Calculations on the (100) surface of MgCu4In (F-43m) (ending in half a plane of Mg over 2 Cu) with r2SCAN yield a tensile surface stress averaged over directions of 0.6 N/m.
With r2SCAN+rVV10, we obtain for LiTl2YBr6 (P21/c) a formation energy of -1.6 eV/atom.
Calculations on Si0.84375Ge0.0625Sn0.09375/Si0.1875Ge0.8125 on Si0.75Ge0.25(110) with HSE06+SOC yield an electron barrier from the first layer into the second of 0.287 eV, a hole barrier from the first layer into the second of -0.385 eV, a calculated first layer's gap of 0.699 eV and a calculated second layer's gap of 0.601 eV.
With HSE06, we obtain for AgBiSe4Sn2 (P2/m) a calculated band gap with spin-orbit coupling of 0.00 eV.
Calculations on Fm-3m LiCl(100) on P21/m Zn3Mo2O9(10-2) with r2SCAN+rVV10 with HSE06 band edges yield a valence offset (film less substrate) of -0.507 eV and a conduction offset (film less substrate) of 2.98 eV.
With r2SCAN, we obtain for α-Co(0001) (P63/mmc) (Co termination above Co) an outer atoms move out from slab middle (Co) of -0.02 Å.
Calculations on N_S in CuInS5Zn3 (P1) (Wyckoff site 1a, x = 0.37, y = 0.41, z = 0.8) with r2SCAN with HSE06 band edges (remark: further charges may be stable) yield a zero phonon line (electron capture at charge 0) of 1.85 eV, a relaxation energy (electron capture at charge 0) of 0.15 eV, an emission peak if radiative (electron capture at charge 0) of 1.70 eV and an emission width at 300 K (electron capture at charge 0) of 0.21 eV.
With HSE06, we obtain for SSe(133) (Fddd) (SSe termination above SSe and SSe, from the bulk band edges) a surface ionization energy of 5.6 eV.
With r2SCAN, we obtain for Ga4InIrLa (P4/mmm) a unscreened plasma energy of free electrons of 4.71 eV, a least unscreened plasma energy over polarisations of 3.67 eV, a lowest plasmon of 13.54 eV, a plasmonic quality −ε1/ε2 at 633 nm of 0.19, a sunlight absorbed by an opaque piece of 42 % and a daylight through a 10 nm film of 29 %.
With r2SCAN+rVV10, we obtain for Br6In2NaPu (R3) an energy above hull of 39 meV/atom, a cohesive energy of 3.29 eV/atom, a density of 4.74 g/cm³ and a formation energy with spin-orbit coupling of -1.377 eV/atom.
With r2SCAN, we obtain for Ag2GeP2 (I-42d) a field gradient Vzz (Ag) of 14.6 ×10²¹ V/m², a field gradient's asymmetry (Ag) of 0.07, a field gradient Vzz (Ge) of 4.93 ×10²¹ V/m², a field gradient's asymmetry (Ge) of 0.00, a quadrupole coupling size (Ge) of 23.4 MHz and a highest NQR line (Ge) of 3.89 MHz.
With r2SCAN+rVV10, we obtain for As2BaCuSn (C2/m) a reflectance (450 nm) of 42 %, a reflectance (550 nm) of 43 %, a reflectance (633 nm) of 40 % and a reflectance (650 nm) of 39 %.
Calculations on AuHfPd (I4mm) with r2SCAN yield a bulk modulus of 177 GPa.
Calculations on La2Ir2Zn (Immm) (on the lattice of La2Ni2Zn) with r2SCAN+rVV10 yield a calculated band gap of 0.0 eV.
With r2SCAN, we obtain for CdNaP (Pnma) an energy above hull of 0.0 meV/atom, a cohesive energy of 2.30 eV/atom and a density of 4.41 g/cm³.
With r2SCAN, we obtain for BaNiCuAs2 (I-4m2) a states at the Fermi level per eV per atom of its element (Ba 5d) of 0.41, a states at the Fermi level per eV per atom of its element (Ni 3d) of 0.85, a states at the Fermi level per eV per atom of its element (Cu 3d) of 0.20, a states at the Fermi level per eV per atom of its element (As 4s) of 0.033 and a states at the Fermi level per eV per atom of its element (As 4p) of 0.57.
With HSE06, we obtain for CrO4Sb (I41md) a mean altermagnetic splitting in HSE06 of 0.082 eV.
With r2SCAN+rVV10, we obtain for Cl9CuMg2Rb3 (C2/m) an energy above hull of 32 meV/atom, a cohesive energy of 3.46 eV/atom and a density of 3.15 g/cm³.
With r2SCAN, we obtain for CoCuNi2 (R3m) a magnetic moment of 0.8 μB/atom.
With r2SCAN+U, we obtain for FeMoO6Sr2 (I4/m) an energy above hull of 10 meV/atom and a density of 5.68 g/cm³. Experiment gives it a density of 5714 kg/m³, or 5.714 g/cm³ (tetragonal double perovskite).
Calculations on ordered AgGaTe0.5Se1.5(110) (C2) (Ag termination above Se, from the bulk band edges) with r2SCAN+rVV10 yield a surface electron affinity of 4.4 eV.
With r2SCAN+rVV10, we obtain for InSe3 (P1) a hole mass (at 3° from a) of 0.67 m_e, a hole mass (at 13° from c) of 2.7 m_e and a hole mass (at 4° from the normal to the ac plane) of 9.2 m_e.
Calculations on AgBa8Sr2 (C2/m) with r2SCAN yield a nearest neighbours (Ba–Ag) of 3.32 Å, a nearest neighbours (Ba–Ba) of 4.38 Å, a nearest neighbours (Sr–Sr) of 4.40 Å and a nearest neighbours (Ba–Sr) of 4.42 Å.
Calculations on Ba2CaIrO6 (Fm-3m) with r2SCAN yield a field gradient's asymmetry (O) of 0.00, a quadrupole coupling size (O) of 4.06 MHz and a highest NQR line (O) of 1.22 MHz.
Calculations on K3Ge2Nb3O13 (P-62m) with r2SCAN shifted to the HSE06 gap yield a refractive index at long wavelengths of 2.02, an electronic permittivity of 4.06, a refractive index at 589 nm of 2.08, a birefringence at long wavelengths of 0.103, a birefringence at 589 nm of 0.130 and a Abbe number of 21.
Calculations on HgSSnTe (P4/mmm) (pressurized to 2 GPa) with r2SCAN yield a lattice constant a of 4.276 Å, a lattice constant c of 5.649 Å, a density of 7.699 g/cm³, a mean distance to the nearest neighbour of 2.824 Å and a mean distance from the Hg site to its 6 nearest neighbours of 2.957 Å.
With r2SCAN, we obtain for Ga2GeS4 (Cccm) an electron density of states mass of 2.7 m_e, an effective density of conduction states at 300 K of 1.1e+20 per cm³, a distance to the next conduction band of 0.00 eV, a hole mass of 0.59 m_e, a hole density of states mass of 1.2 m_e and an effective density of valence states at 300 K of 3.5e+19 per cm³.
With r2SCAN, we obtain for the (10-10) surface of Ti2AlC MAX phase (P63/mmc) a work function of 4.1 eV.
Calculations on ZnCoPu2O8 (Cmmm) with r2SCAN+U yield a sizes of spin moments (with spin-orbit coupling, Co) of 2.52 μB and a sizes of spin moments (with spin-orbit coupling, Pu) of 1.80 μB.
Calculations on Al2InY5 (I4/mcm) with r2SCAN yield a formation energy of -0.5 eV/atom.
With r2SCAN shifted to the HSE06 gap, we obtain for SrAl2TiO6 (C2/c) an onset of direct absorption at 1 per μm of 5.90 eV, a calculated onset above band gap of 0.10 eV, an onset of direct absorption at 10 per μm of 6.24 eV, a direct absorption at 589 nm of 0.00 per μm and an efficiency of an ideal solar cell 0.5 μm thick by direct absorption of 0.0 %.
Calculations on BiGaO3(001) (Pcca) covered by K3OI(100) (Pm-3m) with r2SCAN+rVV10 yield a work of separation of 1.51 J/m², a shortest distance across of 2.18 Å and an interface dipole of -3.62 eV.